First-principles data

| crystal | symmetry | method | volume [Å³/atom] |
|---|---|---|---|
| Ca2HfZrSb2P2 | P2/m | PET-MAD-S 1.6 (machine-learned potential) | 24.6 |